First-principles data

| formula | symmetry | functional | remark | result |
|---|---|---|---|---|
| Pd₁₂AgBi₃ | #123 | r²SCAN | - | cell volume per atom 16.8 Å3/atom |
| Heusler ScPt₂In | - | r²SCAN | - | ħω_p (intraband, unscreened) 6.45 eV; position of the lowest plasmon resonance 12.52 eV; plasmonic figure of merit −ε′/ε″ at 633 nm 1.7; αs (opaque sample) 32 %; luminous transmittance T_lum for a 10 nm thin film 58 %; average interband ε₂ between 800 and 2500 nm 38 |
| ordered CdTe₀.₅Se₀.₅ | #115 | r2SCAN with spin–orbit coupling | The undoped crystal's own electrons and holes change the coefficient by 10 μV/K or more up to 10¹⁸ per cm³ at 900 K, and the second set's often at heavier doping and lower temperature too. Those values hang on the gap, and on giving electrons and holes the same relaxation time. r2SCAN usually makes a gap too narrow. HSE06 gives these bands a gap of 1.11 eV | Seebeck coefficient along a at zero doping and T = 600 K -465 μV/K; Seebeck coefficient along a at zero doping and T = 900 K -308 μV/K; Seebeck coefficient along c at zero doping and T = 600 K -505 μV/K; Seebeck coefficient along c at zero doping and T = 900 K -338 μV/K |
| glassy Se-Ge-Ga (25 at.% Ge and 5 at.% Ga, balance Se) | - | r2SCAN+rVV10 | a learned potential made the glass | dens. 4.16 g/cc |